With r2SCAN+rVV10, we obtain for Mg3MnSe4 (space group P-42m) a total magnetic moment of 0.00 μB per formula unit.

Calculations on Co3Pt4W2 (space group C2/m) with r2SCAN yield a total magnetic moment of 3.90 μB per formula unit.

Calculations on LiTi5O8 (space group C2/m) with r2SCAN (remark: the magnetic order is undecided) yield a total magnetic moment of 1.28 μB per formula unit.

With r2SCAN, we obtain for Al2BeCuHf2 (space group C2/m) (remark: the magnetic order is undecided) a total magnetic moment of 1.46 μB per formula unit.

Calculations on Ca2O6SbSc (space group Fm-3m) with r2SCAN+rVV10 yield a total magnetic moment of 0.00 μB per formula unit.

With HSE06, we obtain for CsMo3O8 (space group P-3m1) a total magnetic moment of 0.00 μB per formula unit.

Calculations on CuZnPS4 (space group I-4) with r2SCAN+rVV10 yield a total magnetic moment of 0.00 μB per formula unit.

Calculations on O10Ru2Ta3 (space group P42/mnm) with r2SCAN (remark: the magnetic order is undecided) yield a total magnetic moment of 1.00 μB per formula unit.

Calculations on IrTeO6 (space group R-3) with r2SCAN yield a total magnetic moment of 0.00 μB per formula unit.

With r2SCAN+rVV10, we obtain for Br3HgIn2Se2 (space group P-1) a total magnetic moment of 0.00 μB per formula unit.

Calculations on CeSe3Tl3 (space group P21/m) with r2SCAN+rVV10 yield a total magnetic moment of 0.00 μB per formula unit.

Calculations on Ni2O6Te (space group P42/mnm) with r2SCAN+U (remark: the magnetic order is undecided) yield a total magnetic moment of 2.00 μB per formula unit.

With PBEsol, we obtain for LiPV (space group P4/nmm) a total magnetic moment of 0.00 μB per formula unit.

Calculations on Li3MgO6Rh2 (space group C2/m) with r2SCAN yield a total magnetic moment of 0.00 μB per formula unit.

With r2SCAN, we obtain for GdRu4Sn6 (space group I-42m) a total magnetic moment of 0.00 μB per formula unit.

Calculations on AlB2Mn2Rh5 (space group P4/mbm) with r2SCAN yield a total magnetic moment of 0.00 μB per formula unit.

With r2SCAN+rVV10, we obtain for CaCu2Si2 (space group I4/mmm) a total magnetic moment of 0.00 μB per formula unit.

With r2SCAN, we obtain for La4Si3 (space group I-43d) a total magnetic moment of 0.00 μB per formula unit.

Calculations on Fe2PtNi (space group I4/mmm) with PBE yield a total magnetic moment of 6.42 μB per formula unit.

Calculations on Hf5Co4Ru (space group P4/mmm) with r2SCAN yield a total magnetic moment of 4.02 μB per formula unit.

With PBEsol, we obtain for Ga2LaMn (space group P4/mmm) (remark: another spin order may be lower) a total magnetic moment of 3.14 μB per formula unit.

Calculations on iron(III) phosphate (space group P63) with r2SCAN+U yield a total magnetic moment of 0.00 μB per formula unit.

Calculations on BeFH (space group I-4m2) with r2SCAN yield a total magnetic moment of 0.00 μB per formula unit.

With rev-vdW-DF2, we obtain for VPtS4 (space group P2/m) (remark: another spin order may be lower) a total magnetic moment of 1.05 μB per formula unit.